DFT results

- CuHf₂Ge₄ [Cmcm]: DFT (r2SCAN) reflectance (λ = 450 nm) 50 %, reflectance (λ = 550 nm) 57 %, reflectance (λ = 633 nm) 58 %, reflectance (λ = 650 nm) 58 %